When Li$_3$Ra$_2$TaN$_4$ (C2/c) is calculated with r²SCAN, the electron m* at 9° relative to [10−1] is 0.36 m_0, the electron m* at 10° relative to [101] is 0.62 m_0 and the effective electron mass in the b direction is 1.2 m_0. We ran HSE06+D3 on YHBrI (P6$_3$mc) (under uniaxial strain of +1% in the [0001] direction) and found that its calculated band gap is 4.09 eV. When BiThTe (P4/nmm) is calculated with r2SCAN+rVV10, the Re(ε) at 633 nm is 9.2 and the imaginary part of the dielectric function at 633 nm is 7.5. When Cr$_3$Ge (Pm-3n) ((111)-plane biaxial strain: -3%) is calculated with r²SCAN, the lowest Γ-point phonon frequency excluding acoustic modes (imaginary reported as negative) is 168.8 1/cm. We ran r²SCAN on LaNi$_2$Al (R-3m) and found that its ħω_p is 4.72 eV, its root mean square (RMS) electron velocity on the Fermi surface is 4.86 ×10⁵ m/s, its resistivity–mean free path product (ρλ) is 11.7 ×10⁻¹⁶ Ω m², its plasma frequency along the direction where it is lowest is 3.62 eV, its maximum Drude plasma frequency is 5.19 eV and its ρλ product along the best axis is 10.1 ×10⁻¹⁶ Ω m². When Cs$_2$VTe$_2$Se (C2/m) is calculated with HSE, the maximum absolute site-projected moment within V spheres is 0.87 Bohr magnetons. When WIr2Al8 (Immm) is calculated with r²SCAN, the ρλ product along the least favorable axis is 147 ×10⁻¹⁶ Ω m². When Zr$_3$C$_2$ (C2/m) is calculated with r²SCAN, the minimum Zr–C interatomic distance is 2.28 Å. When Ru$_5$Pt(11-20) surface (P-6m2) (t$_{film}$ = 6.8 Å) is calculated with r²SCAN, the surface energy is 3.26 J m⁻². We ran r²SCAN on Ta$_2$Mn$_4$Al$_3$C$_3$ (C2/c) and found that its occupation n_2p per C atom is 3.4 and its occupied C 2p band center relative to the Fermi level is -5.02 eV. When Cu$_2$(AsO$_4$)Cl (P2$_1$/m) is calculated with r²SCAN, the constant-volume specific heat capacity at 298 K is 0.518 J/g·K. When AgMgGaTe3 (Cm) is calculated with HSE06 with spin–orbit coupling, the intrinsic Seebeck coefficient at 600 K is -326 μV/K and the intrinsic Seebeck coefficient at 900 K is -226 μV/K. We ran r2SCAN with spin–orbit coupling on Cu$_2$ZnSnSe$_3$S (Cm) (remark: The undoped crystal's own electrons and holes change the coefficient by 10 μV/K or more up to 10¹⁹ per cm³ at 300 K, up to 10²⁰ at 600 K and up to 10²⁰ at 900 K, and the second set's often at heavier doping and lower temperature too. Those values, of which some even have their sign reversed, hang on the gap, and on giving electrons and holes the same relaxation time. r2SCAN usually makes a gap too narrow. HSE06 gives these bands a gap of 0.68 eV) and found that its intrinsic carrier concentration at 300 K is 8.6e+17 cm⁻³, its intrinsic carrier concentration at 600 K is 5.7e+18 cm⁻³ and its intrinsic carrier concentration at 900 K is 2.1e+19 cm⁻³. We ran r2SCAN with spin–orbit coupling on Bi$_4$SnS$_7$ (P-3m1) (remark: The undoped crystal's own electrons and holes change the coefficient by 10 μV/K or more up to 10¹⁸ per cm³ at 300 K, up to 10²⁰ at 600 K and up to 10²⁰ at 900 K, and the second set's often at heavier doping and lower temperature too. Those values, of which some even have their sign reversed, hang on the gap, and on giving electrons and holes the same relaxation time. r2SCAN usually makes a gap too narrow. HSE06 gives these bands a gap of 0.50 eV) and found that its intrinsic Seebeck coefficient at 300 K is -253 μV/K, its intrinsic Seebeck coefficient at 600 K is -140 μV/K and its intrinsic Seebeck coefficient at 900 K is -112 μV/K. We ran r2SCAN+U on CaZrV$_2$O$_7$ (C2) and found that its ΔE$_{hull}$ is 92 meV/atom and its D$_{calc}$ is 3.79 g/cm^3. We ran r²SCAN on CaNi$_2$Zn$_3$ (P6/mmm) and found that its ΔH$_f$ is -0.31 eV/atom.